| Formula | Space group | System | Method | Work function φ [eV] |
|---|---|---|---|---|
| Pd5Te6 | #12 | (131)-oriented surface | r2SCAN+rVV10 | 4.9 |
| TiW3 | #71 | (001)-oriented surface, top layer W, then W | r2SCAN | 5.0 |
| Ni3Rh8 | #12 | (100)-oriented surface | r2SCAN | 4.7 |
| La6Rh3Au | #11 | (20-1)-oriented surface | r2SCAN | 2.8 |
| cubic Laves phase CaAl2 | - | (111)-oriented surface, top layer half a layer of Ca, then 3 Al | r2SCAN | 2.5 |
| BaTi2As2O | #123 | (113)-oriented surface | LDA | 3.7 |
| Ta2PtSe7 | #12 | (401)-oriented surface, top layer half a layer of Se, then half a layer of Se, Se, half a layer of Se, half a layer of Se and Ta4Pt2 | r2SCAN+rVV10 | 5.3 |
| BaPd2Sb2 | I4/mmm | (001) surface, ending in Ba over Sb | r2SCAN+rVV10 | 1.9 |
| Cr23C6-type Co20Al3B6 | - | (100)-oriented surface, top layer B, then 2 Al | r2SCAN | 4.6 |
| Zr6ON2 | #58 | (112)-oriented surface | r2SCAN | 3.4 |
| Nd2CuO4-type La2PdO4 | - | (001)-oriented surface, top layer half a layer of PdO2, then La | r2SCAN | 5.1 |
| Mg4RhIrGe2 | #187 | (10-10)-oriented surface, top layer Mg2Rh, then Mg2Ir | r2SCAN | 3.6 |
| Rh2Co3Ni | #156 | (11-20)-oriented surface, film thickness 3.9 Å | PBEsol | 4.6 |
| Al8Si | #139 | (101)-oriented surface, film thickness 14.4 Å | r2SCAN+rVV10 | 4.3 |
| HoCo2Ge2 | #139 | (101)-oriented surface, top layer Ho, then Co | r2SCAN | 2.8 |
| Ti4CoBi2 | I4/mcm | (110) surface, ending in 2 Ti over Bi | r2SCAN | 3.9 |
| C14 MgIr2 | - | (10-11)-oriented surface | r2SCAN | 4.4 |
| Ta12NbO33 | #5 | (110)-oriented surface, top layer half a layer of O, then O | r2SCAN | 6.6 |
| ErZn12 | I4/mmm | (110) surface, ending in half a plane of Zn over 2 Zn and 2 Zn | r2SCAN | 4.3 |
| Fe5Co | Cmmm | (131) surface | r2SCAN | 4.9 |
| Sr2Sb | #139 | (101)-oriented surface, top layer Sr, then Sb | r2SCAN+rVV10 | 2.3 |
| TiAs | #194 | (10-10)-oriented surface, top layer As (out of Ti2As), then 2 Ti (out of Ti2As) and 2 As | r2SCAN | 4.4 |
| Ti7Al6 | #166 | (10-11)-oriented surface | r2SCAN | 4.0 |
| LaNi4Si2 | I4/mcm | (101) surface, 7.7 Å film | PBEsol | 3.8 |
| CoN | #216 | (331)-oriented surface, top layer half a layer of Co, then half a layer of N and Co | r2SCAN | 4.9 |
| Mg2Pd3Zn4 | #12 | (001)-oriented surface, film thickness 15.0 Å | PBEsol | 4.6 |
| VHfNbC3 | #156 | (11-20)-oriented surface, film thickness 6.2 Å | HSE12s | 3.7 |
| YCoGa5 | P4/mmm | (100) surface, ending in 3 Ga over YCoGa2 | r2SCAN | 4.6 |
| BiInTaO6 | #102 | (001)-oriented surface, top layer BiO2, then TaO2 | r2SCAN | 5.2 |
| MgPtNiAl | #216 | (110)-oriented surface, film thickness 12.8 Å | r2SCAN | 4.5 |
| Zr3Ru4Sb | R-3m | (0001) surface, ending in Ru over Zr | r2SCAN | 3.9 |
| V4CP2 | #189 | (0001)-oriented surface, top layer V6C3P, then V6P5 | r2SCAN | 3.9 |